Computed values

PBEsol+DMFT at 600 K with a fixed double counting run on Co5Ga8 [Pm-3m], double counting: fixed, bands: pbesol, kelvin: 600 finished: percentage of magnetic-ion-derived states at the poorer edge of the DMFT gap E_g, reported as 0 if E_g is zero or set by a wide band = 0.00 %, electronic heat capacity coefficient by DMFT = 29 mJ/(mol K²)